r²SCAN predicts that Fe<sub>2</sub>Pt<sub>3</sub>Ag [#123] has an iron 3d occupation number per atom of 6.5, a barycentre of the filled part of the Fe 3d band referenced to the Fermi energy of -3.49 eV, a platinum 5d occupation number per atom of 9.1, a barycentre of the filled part of the Pt 5d band referenced to the Fermi energy of -3.43 eV, a silver 4d occupation number per atom of 9.8 and a barycentre of the filled part of the Ag 4d band referenced to the Fermi energy of -4.46 eV.
r2SCAN+rVV10 predicts that TlYSeS [P63mc] has a sulfur 3p occupation number per atom of 4.7 and an occupied S 3p band centre relative to the VBM of -2.71 eV.
r²SCAN gives Cr<sub>2</sub>MnRuN [#38] a nitrogen 2p occupation number per atom of 4.2 and a barycentre of the filled part of the N 2p band referenced to the Fermi energy of -6.21 eV.
r²SCAN gives Zr<sub>3</sub>NiPd<sub>2</sub>Zn<sub>3</sub> [#189] a zirconium 4d occupation number per atom of 3.2, a barycentre of the filled part of the Zr 4d band referenced to the Fermi energy of -2.24 eV, a nickel 3d occupation number per atom of 9.0, a barycentre of the filled part of the Ni 3d band referenced to the Fermi energy of -1.91 eV, a palladium 4d occupation number per atom of 9.2 and a barycentre of the filled part of the Pd 4d band referenced to the Fermi energy of -4.09 eV.
r²SCAN gives Au5Ga2Al2 [P-1] an aluminum 3p occupation number per atom of 2.3 and a barycentre of the filled part of the Al 3p band referenced to the Fermi energy of -4.56 eV.
r²SCAN gives Ta<sub>6</sub>RhIr [#200] a tantalum 5d occupation number per atom of 4.0, a barycentre of the filled part of the Ta 5d band referenced to the Fermi energy of -2.54 eV, a rhodium 4d occupation number per atom of 8.1, a barycentre of the filled part of the Rh 4d band referenced to the Fermi energy of -3.42 eV, an iridium 5d occupation number per atom of 7.8 and a barycentre of the filled part of the Ir 5d band referenced to the Fermi energy of -3.75 eV.
r²SCAN predicts that MgRh<sub>2</sub>RuO<sub>6</sub> [#146] has a rhodium 4d occupation number per atom of 7.3, an occupied Rh 4d band centre relative to the VBM of -2.87 eV, a ruthenium 4d occupation number per atom of 5.9, an occupied Ru 4d band centre relative to the VBM of -3.68 eV, an oxygen 2p occupation number per atom of 5.0 and an occupied O 2p band centre relative to the VBM of -4.91 eV.
r²SCAN predicts that Cs<sub>2</sub>LiCu<sub>3</sub>F<sub>12</sub> [#166] has a cesium 5p occupation number per atom of 6.0, an occupied Cs 5p band centre relative to the VBM of -4.73 eV, a copper 3d occupation number per atom of 8.7, an occupied Cu 3d band centre relative to the VBM of -3.53 eV, a fluorine 2p occupation number per atom of 5.7 and an occupied F 2p band centre relative to the VBM of -2.23 eV.
r²SCAN gives Sr<sub>2</sub>PdAl<sub>4</sub>Si<sub>3</sub> [#115] a palladium 4d occupation number per atom of 9.4, a barycentre of the filled part of the Pd 4d band referenced to the Fermi energy of -3.66 eV, an aluminum 3p occupation number per atom of 2.2, a barycentre of the filled part of the Al 3p band referenced to the Fermi energy of -4.11 eV, a silicon 3p occupation number per atom of 3.2 and a barycentre of the filled part of the Si 3p band referenced to the Fermi energy of -3.76 eV.
r²SCAN gives Ba<sub>5</sub>Ga<sub>5</sub>As [#187] a barium 5p occupation number per atom of 5.9, a barycentre of the filled part of the Ba 5p band referenced to the Fermi energy of -14.52 eV, a gallium 4s occupation number per atom of 1.2, a barycentre of the filled part of the Ga 4s band referenced to the Fermi energy of -6.13 eV, a gallium 4p occupation number per atom of 2.6 and an arsenic 4s occupation number per atom of 1.8.
r2SCAN+rVV10 predicts that Ga<sub>4</sub>BiSb<sub>2</sub>Te [#121] has a gallium 4s occupation number per atom of 1.3, a barycentre of the filled part of the Ga 4s band referenced to the Fermi energy of -7.44 eV, a gallium 4p occupation number per atom of 1.9, a bismuth 6s occupation number per atom of 1.6, a barycentre of the filled part of the Bi 6s band referenced to the Fermi energy of -11.94 eV and a bismuth 6p occupation number per atom of 3.2.
r2SCAN+U predicts that CuCo<sub>3</sub>(PO<sub>4</sub>)<sub>4</sub> [#6] has a copper 3d occupation number per atom of 9.1, an occupied Cu 3d band centre relative to the VBM of -3.76 eV, a cobalt 3d occupation number per atom of 6.8, an occupied Co 3d band centre relative to the VBM of -4.71 eV, a phosphorus 3p occupation number per atom of 1.0 and an occupied P 3p band centre relative to the VBM of -5.16 eV.
r²SCAN gives Zr<sub>4</sub>PdSn [#124] a tin 5p occupation number per atom of 3.0 and a barycentre of the filled part of the Sn 5p band referenced to the Fermi energy of -2.92 eV.
r²SCAN predicts that Sc<sub>4</sub>C<sub>3</sub> [#220] has a scandium 3d occupation number per atom of 1.7, a carbon 2p occupation number per atom of 3.5 and an occupied C 2p band centre relative to the VBM of -2.23 eV.
r2SCAN+rVV10 predicts that La<sub>2</sub>CoGaBi [#123] has a bismuth 6p occupation number per atom of 3.6 and a barycentre of the filled part of the Bi 6p band referenced to the Fermi energy of -2.15 eV.
r²SCAN predicts that tetragonal Rb<sub>2</sub>KScF<sub>6</sub> has a rubidium 4p occupation number per atom of 6.0, an occupied Rb 4p band centre relative to the VBM of -6.88 eV, a potassium 3p occupation number per atom of 6.0, an occupied K 3p band centre relative to the VBM of -8.93 eV, a scandium 3d occupation number per atom of 1.0 and an occupied Sc 3d band centre relative to the VBM of -1.42 eV.
r²SCAN predicts that K<sub>2</sub>Cd<sub>2</sub>PoO<sub>6</sub> [#12] has a potassium 3p occupation number per atom of 6.0, an occupied K 3p band centre relative to the VBM of -12.11 eV, a cadmium 4d occupation number per atom of 10, an occupied Cd 4d band centre relative to the VBM of -6.34 eV, a polonium 6p occupation number per atom of 1.4 and an occupied Po 6p band centre relative to the VBM of -4.16 eV.
r²SCAN gives TlCuCr<sub>4</sub>Se<sub>8</sub> [#216] a thallium 6s occupation number per atom of 1.3, a barycentre of the filled part of the Tl 6s band referenced to the Fermi energy of -7.13 eV, a thallium 6p occupation number per atom of 1.5, a copper 3d occupation number per atom of 9.7, a barycentre of the filled part of the Cu 3d band referenced to the Fermi energy of -1.61 eV and a chromium 3d occupation number per atom of 4.7.
r²SCAN predicts that Ag7Al3 [C2/m] has a silver 4d occupation number per atom of 9.8, a barycentre of the filled part of the Ag 4d band referenced to the Fermi energy of -5.45 eV, an aluminum 3p occupation number per atom of 2.6 and a barycentre of the filled part of the Al 3p band referenced to the Fermi energy of -3.65 eV.
r²SCAN predicts that NiRhGa2 [P4/mmm] has a nickel 3d occupation number per atom of 8.9, a barycentre of the filled part of the Ni 3d band referenced to the Fermi energy of -2.27 eV, a rhodium 4d occupation number per atom of 8.4, a barycentre of the filled part of the Rh 4d band referenced to the Fermi energy of -3.15 eV, a gallium 4s occupation number per atom of 1.0 and a barycentre of the filled part of the Ga 4s band referenced to the Fermi energy of -8.12 eV.
r²SCAN predicts that BaCu<sub>2</sub>InS<sub>4</sub> [#121] has an indium 5p occupation number per atom of 1.6, a sulfur 3p occupation number per atom of 4.9 and a barycentre of the filled part of the S 3p band referenced to the Fermi energy of -2.98 eV.
r²SCAN predicts that TbNi4P2 [P42/mnm] has a terbium 5d occupation number per atom of 2.5, a nickel 3d occupation number per atom of 8.8, a barycentre of the filled part of the Ni 3d band referenced to the Fermi energy of -2.15 eV, a phosphorus 3p occupation number per atom of 3.8 and a barycentre of the filled part of the P 3p band referenced to the Fermi energy of -4.97 eV.
r²SCAN gives KZn4(PO4)3 [Pccn] a potassium 3p occupation number per atom of 6.0, an occupied K 3p band centre relative to the VBM of -10.57 eV, a zinc 3d occupation number per atom of 9.9, an occupied Zn 3d band centre relative to the VBM of -4.11 eV, a phosphorus 3p occupation number per atom of 1.0 and an occupied P 3p band centre relative to the VBM of -5.14 eV.
r²SCAN gives ZrPtAl [#62] a zirconium 4d occupation number per atom of 2.9, a barycentre of the filled part of the Zr 4d band referenced to the Fermi energy of -2.47 eV, a platinum 5d occupation number per atom of 8.9, a barycentre of the filled part of the Pt 5d band referenced to the Fermi energy of -4.29 eV, an aluminum 3p occupation number per atom of 2.4 and a barycentre of the filled part of the Al 3p band referenced to the Fermi energy of -3.26 eV.